First-principles data

[r²SCAN+rVV10] Ca2Sc2Bi2S (I4/mmm): unit cell volume = 381.4 Å³, number of atoms in the cell = 14
[DFT-LDA] CaPbMo2O8 (I-4): volume of the unit cell = 315.3 Å³, number of formula units Z = 2
[r²SCAN+rVV10] CsAg4InSnAs4Se12 (I-4): cell volume V (Z = 2) = 1291 Å³
[r2SCAN meta-GGA] Mg32CrPt16Sn15 (Fmm2): unit cell volume = 4977 Å³, number of formula units Z = 4